DFT results

monoclinic AlGaIn2Sb2AsP (Cm, No. 8) was studied in WC (remark: doubtful: it includes the strain energy of another functional's geometry), where its E_mix (ref. In2GaAlAs3P and In2GaAlSb3P, both Cm) equals -0.290 meV atom⁻¹.